First-principles data

MnGa3O6 (P-1) / r²SCAN+U / energy above competing phases 12 meV/atom
La7In (Fm-3m), Ga substituting for In, 1 in 4 / HSE06 / substitution energy 0.4 eV
L12 Pt3Ag / vdW-DF-cx / density of states within about 0.4 eV of the Fermi level 0.887 states/eV per atom
Zr4CoAl (I422) / r2SCAN / mean Bader basin volume (Zr) 19.3 Å³ / mean Bader basin volume (Co) 21.2 Å³ / mean Bader basin volume (Al) 19.8 Å³
monoclinic ScZr3Fe3RuSn4 (Pm) / r2SCAN / energy of formation -0.4 eV per atom
cubic MgZrPtPd (F-43m), Zn_Mg defect, substitution level 1/8 / r2SCAN / density of states within about 0.4 eV of the Fermi level 0.564 states/eV per atom
(ZnO)0.63(In2O3)0.212(Al2O3)0.158 glass / r2SCAN (remark: a learned potential made the glass) / static dielectric constant 12.791
orthorhombic Pb3O4 (red lead) (Pbam) / PBEsol / calculated band gap 0.9 eV [experiment: Pb3O4 (red lead, P42/mbc): band gap 2.25 eV]
tetragonal Sr2NiZn3Ga4 (P-4m2) / r2SCAN / unscreened plasma energy of free electrons 5.36 eV / least unscreened plasma energy over polarisations 3.85 eV / lowest plasmon 12.43 eV / plasmonic quality −ε1/ε2 at 633 nm 0.77 / sunlight absorbed by an opaque piece 34 % / daylight through a 10 nm film 33 %
hexagonal PrPdIn (P-62m) / r2SCAN / bulk modulus 85 GPa
cubic WMo2Cr (F-43m) / r2SCAN / site moments (W) -0.23 μB / site moments (Cr) 0.73 μB
Y4AsSb2Se (Imma), Imma order with 62% unlike pairs / HSE06 (remark: doubtful: it includes the strain energy of another functional's geometry) / energy of formation -1.7 eV per atom